We ran r2SCAN on Hf4BN3 (R-3m) and found that its formation energy per atom is -1.59 eV per atom.

We ran MACE-MPA-0 (machine-learned potential) on AuNi4 (Immm) and found that its formation energy per atom is 0.09 eV per atom.

When BiGa15Ir24La8 (Cmm2) is calculated with r2SCAN, the formation energy per atom is -0.70 eV per atom.

We ran PET-OMAD-S (machine-learned potential) on As3GaIn6P4 (R3m) and found that its formation energy per atom is -0.21 eV per atom.

We ran SCAN on AlGaNiPd (P4mm) and found that its formation energy per atom is -0.69 eV per atom.

When Au2Ga7Sc (I4/mmm) is calculated with MS2 (remark: doubtful: it includes the strain energy of another functional's geometry), the formation energy per atom is -0.33 eV per atom.

We ran r2SCAN on BBe7Li2Pd2 (R3m) and found that its formation energy per atom is -0.29 eV per atom.

When GeHfPd (P-6m2) is calculated with RPA@r²SCAN, the formation energy per atom is -0.75 eV per atom.

When K2O2Zn (Ibam) is calculated with r²SCAN+rVV10, the formation energy per atom is -1.53 eV per atom.

We ran r2SCAN on NbS8Ti4 (R-3m) and found that its formation energy per atom is -1.50 eV per atom.

When Ag2Ir2Ni (R-3m) is calculated with PET-OMat-S (machine-learned potential), the formation energy per atom is 0.24 eV per atom.

We ran r2SCAN on ScFe6Sn4Ge2 (P6/mmm) and found that its formation energy per atom is -0.13 eV per atom.

When Rb2K3RuO6 (C2/m) is calculated with r2SCAN, the formation energy per atom is -1.35 eV per atom.

We ran r2SCAN on Ta2PdPtGe2 (Pmc21) (remark: doubtful: it includes the strain energy of another functional's geometry) and found that its formation energy per atom is -0.42 eV per atom.

When Y2Fe14B (P42/mnm) is calculated with r²SCANh, the formation energy per atom is -0.06 eV per atom.

When Au5Si (P-62m) is calculated with SOGGA11, the formation energy per atom is 0.10 eV per atom.

When Al5C20N4PSi18 (Pm) is calculated with r2SCAN, the formation energy per atom is -0.48 eV per atom.

When Pt2Pd2Ni5 (C2/m) is calculated with optPBE-vdW (remark: doubtful: it includes the strain energy of another functional's geometry), the formation energy per atom is -0.02 eV per atom.

We ran r²SCAN+rVV10 on InTe (R3m) and found that its formation energy per atom is -0.44 eV per atom. When InTe (I4/mcm) is measured, the formation enthalpy is -17.2 kcal/mol (298 K).

When AlIrZr (P-62m) is calculated with optPBE-vdW (remark: doubtful: it includes the strain energy of another functional's geometry), the formation energy per atom is -0.96 eV per atom.

We ran r2SCAN on ordered Hf0.5Zr0.5Pt3 (R-3m) and found that its formation energy per atom is -1.13 eV per atom.

When Rb3Sb2Tl (Ibam) is calculated with r²SCAN+rVV10, the formation energy per atom is -0.45 eV per atom.

When ordered In0.25Ga0.75P0.5As0.5 (P-4m2) is calculated with LDA, the formation energy per atom is -0.30 eV per atom.

When Al7Li (P4/mmm) is calculated with r2SCAN, the formation energy per atom is -0.03 eV per atom.

We ran HSE06 on Ge6Se5 (C2/m) (remark: doubtful: it includes the strain energy of another functional's geometry) and found that its formation energy per atom is 0.05 eV per atom.

We ran LDA on Tl2CdTe2 (P21/m) (remark: doubtful: it includes the strain energy of another functional's geometry) and found that its formation energy per atom is -0.11 eV per atom.

When HIRb2 (R-3m) is calculated with r²SCAN+rVV10, the formation energy per atom is -0.95 eV per atom.

We ran r2SCAN on GaNiPdRh (F-43m) and found that its formation energy per atom is -0.38 eV per atom.

We ran PET-OMAD-S (machine-learned potential) on Cu4Ir3Pt (P4/mmm) and found that its formation energy per atom is 0.16 eV per atom.

We ran r2SCAN on Fe3RhIr6 (P21/m) and found that its formation energy per atom is -0.10 eV per atom.

We ran PET-OMAD-S (machine-learned potential) on ordered Cu2GeSe1.5S1.5 (Pmm2) (superlattice with a 1 + 1 repeat) and found that its formation energy per atom is -0.30 eV per atom.

When Pd2PtSe4 (Imma) is calculated with r2SCAN, the formation energy per atom is -0.36 eV per atom.